AgCu2Se4V (space group P-42m), electrons by r2SCAN+SOC (remark: The undoped crystal's own electrons and holes change the coefficient by 10 μV/K or more up to 10¹⁸ per cm³ at 600 K and up to 10¹⁹ at 900 K, and the second set's often at heavier doping and lower temperature too. Those values, of which some even have their sign reversed, hang on the gap, and on giving electrons and holes the same relaxation time. r2SCAN usually makes a gap too narrow. HSE06 gives these bands a gap of 1.59 eV) → maximum power factor per unit relaxation time (PF/τ) at room temperature 12 ×10¹⁰ W/(m K² s), maximum power factor per unit relaxation time (PF/τ) at 600 K 23 ×10¹⁰ W/(m K² s), maximum power factor per unit relaxation time (PF/τ) at 900 K 28 ×10¹⁰ W/(m K² s)
AsBa2MgP (space group Cmc2_1), holes by HSE06+SOC → maximum power factor per unit relaxation time (PF/τ) at room temperature 8.4 ×10¹⁰ W/(m K² s), maximum power factor per unit relaxation time (PF/τ) at 600 K 20 ×10¹⁰ W/(m K² s), maximum power factor per unit relaxation time (PF/τ) at 900 K 28 ×10¹⁰ W/(m K² s)
UO3 (space group Pm-3m), electrons by r2SCAN+SOC (remark: The undoped crystal's own electrons and holes change the coefficient by 10 μV/K or more up to 10¹⁹ per cm³ at 900 K, and the second set's often at heavier doping and lower temperature too. Those values, of which some even have their sign reversed, hang on the gap, and on giving electrons and holes the same relaxation time. r2SCAN usually makes a gap too narrow. HSE06 gives these bands a gap of 2.39 eV) → maximum power factor per unit relaxation time (PF/τ) at room temperature 6.2 ×10¹⁰ W/(m K² s), maximum power factor per unit relaxation time (PF/τ) at 600 K 16 ×10¹⁰ W/(m K² s), maximum power factor per unit relaxation time (PF/τ) at 900 K 23 ×10¹⁰ W/(m K² s)
GeKNO (space group Pca2_1), holes by HSE06+SOC → maximum power factor per unit relaxation time (PF/τ) at room temperature 7.3 ×10¹⁰ W/(m K² s), maximum power factor per unit relaxation time (PF/τ) at 600 K 19 ×10¹⁰ W/(m K² s), maximum power factor per unit relaxation time (PF/τ) at 900 K 24 ×10¹⁰ W/(m K² s)
Ba2P7Br (space group P21/m), electrons by r2SCAN+SOC → maximum power factor per unit relaxation time (PF/τ) at room temperature 8.1 ×10¹⁰ W/(m K² s), maximum power factor per unit relaxation time (PF/τ) at 600 K 22 ×10¹⁰ W/(m K² s), maximum power factor per unit relaxation time (PF/τ) at 900 K 31 ×10¹⁰ W/(m K² s)
CaSiTeO6 (space group P312), holes by HSE06+SOC (remark: The holes are so heavy that they may hop rather than move in bands, which the calculation assumes) → maximum power factor per unit relaxation time (PF/τ) at room temperature 21 ×10¹⁰ W/(m K² s), maximum power factor per unit relaxation time (PF/τ) at 600 K 25 ×10¹⁰ W/(m K² s), maximum power factor per unit relaxation time (PF/τ) at 900 K 24 ×10¹⁰ W/(m K² s)
CdCu2SnTe4 (space group I-42m), electrons by r2SCAN+SOC (remark: The undoped crystal's own electrons and holes change the coefficient by 10 μV/K or more up to 10¹⁹ per cm³ at 300 K, up to 10¹⁹ at 600 K and up to 10²⁰ at 900 K, and the second set's often at heavier doping and lower temperature too. Those values hang on the gap, and on giving electrons and holes the same relaxation time. r2SCAN usually makes a gap too narrow. HSE06 gives these bands a gap of 0.51 eV) → maximum power factor per unit relaxation time (PF/τ) at room temperature 3.8 ×10¹⁰ W/(m K² s), maximum power factor per unit relaxation time (PF/τ) at 600 K 10 ×10¹⁰ W/(m K² s), maximum power factor per unit relaxation time (PF/τ) at 900 K 16 ×10¹⁰ W/(m K² s)
HfO4Zr (space group P-4m2), holes by HSE06+SOC → maximum power factor per unit relaxation time (PF/τ) at room temperature 54 ×10¹⁰ W/(m K² s), maximum power factor per unit relaxation time (PF/τ) at 600 K 95 ×10¹⁰ W/(m K² s), maximum power factor per unit relaxation time (PF/τ) at 900 K 120 ×10¹⁰ W/(m K² s)
LiAgV2O4F4 (space group P2/c), holes by r2SCAN+SOC (remark: The holes are so heavy that they may hop rather than move in bands, which the calculation assumes) → maximum power factor per unit relaxation time (PF/τ) at room temperature 3.5 ×10¹⁰ W/(m K² s), maximum power factor per unit relaxation time (PF/τ) at 600 K 4.6 ×10¹⁰ W/(m K² s), maximum power factor per unit relaxation time (PF/τ) at 900 K 5.2 ×10¹⁰ W/(m K² s)
As2CdSr2 (space group Cmc2_1), holes by HSE06+SOC → maximum power factor per unit relaxation time (PF/τ) at room temperature 4.7 ×10¹⁰ W/(m K² s), maximum power factor per unit relaxation time (PF/τ) at 600 K 15 ×10¹⁰ W/(m K² s), maximum power factor per unit relaxation time (PF/τ) at 900 K 27 ×10¹⁰ W/(m K² s)
Al4GaSb5 (space group Imm2), electrons by HSE06+SOC → maximum power factor per unit relaxation time (PF/τ) at room temperature 19 ×10¹⁰ W/(m K² s), maximum power factor per unit relaxation time (PF/τ) at 600 K 58 ×10¹⁰ W/(m K² s), maximum power factor per unit relaxation time (PF/τ) at 900 K 98 ×10¹⁰ W/(m K² s)
monoclinic Li2ZrO3 (space group C2/c), electrons by r2SCAN+SOC → maximum power factor per unit relaxation time (PF/τ) at room temperature 9.0 ×10¹⁰ W/(m K² s), maximum power factor per unit relaxation time (PF/τ) at 600 K 26 ×10¹⁰ W/(m K² s), maximum power factor per unit relaxation time (PF/τ) at 900 K 44 ×10¹⁰ W/(m K² s)